Simulation summary

| compound | space group | method | result |
|---|---|---|---|
| LaMg2Cu2 | No. 12 | DFT (r2SCAN) | lanthanum 5d density of states at the Fermi energy per eV per lanthanum atom 1.13; lanthanum 4f density of states at the Fermi energy per eV per lanthanum atom 0.11; copper 3d density of states at the Fermi energy per eV per copper atom 0.058 |
| SrMgAu | No. 62 | DFT (r2SCAN) | strontium 4d density of states at the Fermi energy per eV per strontium atom 0.76; gold 5d density of states at the Fermi energy per eV per gold atom 0.046 |
| Rh3Ir4Pt2 | No. 12 | DFT (r2SCAN) | rhodium 4d density of states at the Fermi energy per eV per rhodium atom 1.28; iridium 5d density of states at the Fermi energy per eV per iridium atom 1.14; platinum 5d density of states at the Fermi energy per eV per platinum atom 0.75 |
| Pd6Ga2Al | No. 136 | DFT (r2SCAN) | palladium 4d density of states at the Fermi energy per eV per palladium atom 0.22; gallium 4s density of states at the Fermi energy per eV per gallium atom 0.052; gallium 4p density of states at the Fermi energy per eV per gallium atom 0.34; aluminum 3p density of states at the Fermi energy per eV per aluminum atom 0.25 |
| YbZr2Ru3 | No. 123 | DFT (r2SCAN) | ytterbium 5d density of states at the Fermi energy per eV per ytterbium atom 0.36; ytterbium 4f density of states at the Fermi energy per eV per ytterbium atom 2.64; zirconium 4d density of states at the Fermi energy per eV per zirconium atom 0.23; ruthenium 4d density of states at the Fermi energy per eV per ruthenium atom 0.32 |
| Ca2NiIr3Sb4 | No. 115 | DFT (r2SCAN) | calcium 3d density of states at the Fermi energy per eV per calcium atom 0.31; nickel 3d density of states at the Fermi energy per eV per nickel atom 0.80; iridium 5d density of states at the Fermi energy per eV per iridium atom 0.57; antimony 5s density of states at the Fermi energy per eV per antimony atom 0.027; antimony 5p density of states at the Fermi energy per eV per antimony atom 0.35 |
| Rh2ZnGa | No. 123 | DFT (r2SCAN) | rhodium 4d density of states at the Fermi energy per eV per rhodium atom 0.40; zinc 3d density of states at the Fermi energy per eV per zinc atom 0.012; gallium 4s density of states at the Fermi energy per eV per gallium atom 0.015; gallium 4p density of states at the Fermi energy per eV per gallium atom 0.11 |
| RuPdPt2 | No. 123 | DFT (r2SCAN) | ruthenium 4d density of states at the Fermi energy per eV per ruthenium atom 1.86; palladium 4d density of states at the Fermi energy per eV per palladium atom 1.01; platinum 5d density of states at the Fermi energy per eV per platinum atom 0.90 |